Simulation summary

We ran DFT (r2SCAN) on ordered CuIn1.5Al0.5 (space group P4/nmm) and found that its v_F (rms) is 11.39 10⁵ m/s, its Drude plasma frequency for E ∥ a is 7.60 eV, its plasma frequency for light polarized along b is 7.60 eV and its plasma frequency for light polarized along c is 6.83 eV.
When LaAgSi2 (space group Cmcm) is calculated with DFT (r2SCAN), the v_F (rms) is 6.18 10⁵ m/s, the Drude plasma frequency for E ∥ a is 3.32 eV, the plasma frequency for light polarized along b is 3.41 eV and the plasma frequency for light polarized along c is 4.03 eV.